Simulation summary

r²SCAN run on hexagonal NbWIr6 (space group P-6m2) finished: zz component of the Nb electric-field-gradient tensor in its principal axis system = -3.43 ×10²¹ V/m², asymmetry parameter η of the Nb EFG tensor = 0.00, abs(C_Q) for Nb = 26.5 MHz, highest-frequency Nb NQR line = 4.42 MHz, zz component of the W electric-field-gradient tensor in its principal axis system = -6.05 ×10²¹ V/m², asymmetry parameter η of the W EFG tensor = 0.00